DFT results

formula, space group, theory, result
Ti₂GaAl₆, "C2/m, No. 12", r2SCAN meta-GGA, states at the Fermi level per eV per atom of its element (Ti 3d) 0.84; states at the Fermi level per eV per atom of its element (Ga 4s) 0.018; states at the Fermi level per eV per atom of its element (Ga 4p) 0.068; states at the Fermi level per eV per atom of its element (Al 3p) 0.16
L12 Cu₃Al, "Pm-3m, No. 221", r2SCAN meta-GGA, states at the Fermi level per eV per atom of its element (Cu 3d) 0.093; states at the Fermi level per eV per atom of its element (Al 3p) 0.49